In6GaSb7 in R3m by PET-MAD-S 1.6 (machine-learned potential) => cell volume (hexagonal axes) 1433 Å³, number of atoms in the cell 42
Co4GeSi3 in R3 by PET-MAD-S 1.6 (machine-learned potential) => cell volume (hexagonal axes) 260.2 Å³, number of formula units Z 3, volume per atom 10.84 Å³
TiAgMoAl5 in P4/mmm by DFT (PBEsol) => cell volume 122.9 Å³, number of formula units Z 1
KRbSr2Bi2 in P4mm by SG4 => cell volume 275.9 Å³, number of formula units Z 1
FeIr2Al3 in P4/mmm by HISS => cell volume (6 atoms) 74.95 Å³
RaAg2SiS4 in I222 by DFT (PBEsol) => cell volume (16 atoms) 368.8 Å³
HgSnSe in Cmme by PET-OMat-S (machine-learned potential) => cell volume (12 atoms) 350.9 Å³, volume per atom 29.24 Å³
Cu2BeO2 in I4/mmm by DFT (r2SCAN) => cell volume (Z = 4) 258.4 Å³
lanthanum zirconium oxide (La2Zr2O7) in Fd-3m by MACE-MPA-0 (machine-learned potential) => cell volume 1289 Å³, number of atoms in the cell 88
K2Cd3GeP4 in Cm by DFT (r2SCAN) => cell volume (Z = 2) 503.4 Å³
CuAg2Al in I4/mmm by DFT (PBEsol) => cell volume 118.6 Å³, number of atoms in the cell 8
MgY2SnO6 in P-6m2 by DFT (r2SCAN) => cell volume 134.0 Å³, number of formula units Z 1, volume per atom 13.40 Å³